Simulation summary

Task: estimate the HSE result for silicon at the nitrogen position (Si_N) in LiCsCN2 in P2/c (remark: further charges may be stable).
Answer: trap level E_t − E_v (+2/+3) 1.32 eV, trap depth E_c − E_t (+2/+3) 2.69 eV, trap level E_t − E_v (+1/+2) 1.34 eV, trap depth E_c − E_t (+1/+2) 2.68 eV, trap level E_t − E_v (0/+1) 2.17 eV and trap depth E_c − E_t (0/+1) 1.85 eV

Task: estimate the r²SCAN with spin–orbit coupling result for electrons in HfOSe in P213.
Answer: thermoelectric power at 300 K and a carrier density of 1e+18 cm⁻³ -586 μV/K, thermoelectric power at 300 K and a carrier density of 1e+19 cm⁻³ -389 μV/K, thermoelectric power at 300 K and a carrier density of 1e+20 cm⁻³ -207 μV/K and thermoelectric power at 300 K and a carrier density of 1e+21 cm⁻³ -91 μV/K